DFT results

In1 P2 Ti4 Zn1 (P-6m2, No. 187) was studied in MACE-MPA-0 (machine-learned potential), where its lowest optical phonon at the zone centre (negative if imaginary) equals 75.33 cm⁻¹.
Br2 O1 Os1 (Immm, No. 71) was studied in r2SCAN+rVV10, where its net magnetic moment equals 0.00 μB/atom.
Within r2SCAN+rVV10 with HSE06 band edges, S replacing N (S_N) in ThNI (thorium nitride iodide) (P4/nmm, No. 129) (in the growth that favours it most) (remark: further charges may be stable) is found to have a formation energy with Fermi level at valence band top (charge +1) of -0.94 eV and a formation energy with Fermi level at valence band top (charge 0) of 2.73 eV.
Within r2SCAN+rVV10, RbAgThSe3 (Cmcm) is found to have a calculated band gap of 2.37 eV.
Within r2SCAN+rVV10, Be1 I5 Y4 (C2/m, No. 12) is found to have a plasma frequency of 1.45 eV, a rms Fermi velocity of 2.98 ×10⁵ m/s, a resistivity times mean free path of 73.5 ×10⁻¹⁶ Ω m², a lowest plasma frequency of 0.90 eV, a highest plasma frequency of 2.12 eV and a resistivity times mean free path along best axis of 37.5 ×10⁻¹⁶ Ω m².
B3 Ca5 F1 O9 (Cm, No. 8) (+4.5% shear strain between [100] and [010]) was studied in DFT-PBEsol, where its onset of strong absorption (10 per μm) equals 6.159 eV, its reflectance at 589 nm equals 8.003 %, its refractive index at 589 nm equals 1.789, its extinction coefficient at 589 nm equals 0.000, its refractive index at 193 nm equals 2.401 and its extinction coefficient at 193 nm equals 0.286.
Pd2PtZn4 (Cmmm) was studied in DFT-r2SCAN, where its absorption of a small sphere in water (400 to 700 nm) equals 24 μm²/μm³ and its absorption of a small sphere in water (700 to 1350 nm) equals 3.3 μm²/μm³.
Cu5 Sc1 Zn7 (Imm2, No. 44) was studied in DFT-r2SCAN, where its unscreened plasma energy of free electrons equals 4.55 eV, its least unscreened plasma energy over polarisations equals 4.48 eV, its lowest plasmon equals 13.00 eV, its plasmonic quality −ε1/ε2 at 633 nm equals 1.2, its sunlight absorbed by an opaque piece equals 27 % and its daylight through a 10 nm film equals 33 %.
F replacing O complexed with P replacing Si (F_O–P_Si) in zircon-type hafnium orthosilicate was studied in DFT-HSE06, where its transition level above valence band (+2/0) equals 3.83 eV, its transition level below conduction band (+2/0) equals 3.41 eV, its transition level above valence band (0/-4) equals 6.25 eV and its transition level below conduction band (0/-4) equals 0.99 eV.
Within r2SCAN+rVV10, Be2 S1 Se1 (Pmn2₁, No. 31) is found to have a formation energy of -1.08 eV/atom.
Within DFT-r2SCAN, Ag2 La3 Rh1 (Cmmm, No. 65) is found to have a resistivity times mean free path along worst axis of 19.9 ×10⁻¹⁶ Ω m².
A (10-17) slab of ScPo (scandium polonide) (R-3m, No. 166) was studied in DFT-r2SCAN, where its surface energy equals 0.59 J/m2.
Within r2SCAN + spin-orbit coupling, conduction electrons in Cu2 S2 Se1 Sn1 (Cmc2₁, No. 36) (remark: The undoped crystal's own electrons and holes change the coefficient by 10 μV/K or more up to 10¹⁸ per cm³ at 300 K, up to 10¹⁹ at 600 K and up to 10²⁰ at 900 K, and the second set's often at heavier doping and lower temperature too. Those values hang on the gap, and on giving electrons and holes the same relaxation time. r2SCAN usually makes a gap too narrow. HSE06 gives these bands a gap of 0.60 eV) is found to have a Seebeck coefficient at 900 K (doping 1e+18 per cm³) of -64 μV/K, a Seebeck coefficient at 900 K (doping 1e+19 per cm³) of -79 μV/K, a Seebeck coefficient at 900 K (doping 1e+20 per cm³) of -150 μV/K and a Seebeck coefficient at 900 K (doping 1e+21 per cm³) of -107 μV/K.
Within DFT-r2SCAN, Ag2V3TeS6 (Amm2) is found to have a resistivity times mean free path along worst axis of 138 ×10⁻¹⁶ Ω m².
Ir1 La2 Ni1 O6 (P-1, No. 2) was studied in r2SCAN+U, where its largest spin moment within a sphere equals 1.67 μB.
Within DFT-r2SCAN, ZnGeP₂ (ZGP) (P-4m2, No. 115) is found to have an elastic constant (C11) of 169 GPa, an elastic constant (C12) of 25.5 GPa, an elastic constant (C13) of 59.1 GPa, an elastic constant (C33) of 138 GPa, an elastic constant (C44) of 69.6 GPa and an elastic constant (C66) of 37.5 GPa.